DFT results

DFT (r2SCAN) gives CaP in P-62m an E_hull of 0.0 meV per atom, a cohesive energy of the solid of 4.02 eV/atom and a crystal density of 2.45 g/cm^3. r2SCAN+rVV10 gives Rb2ZrCl4F2 in No. 12 an E_hull of 24 meV per atom, a cohesive energy of the solid of 4.43 eV/atom and a crystal density of 3.31 g/cm^3. r2SCAN+U gives SrWF6 in No. 2 an E_hull of 0.0 meV per atom and a crystal density of 5.15 g/cm^3. r2SCAN+rVV10 gives CsRbK2OCl2 in No. 107 an E_hull of 19 meV per atom, a cohesive energy of the solid of 3.10 eV/atom and a crystal density of 2.92 g/cm^3.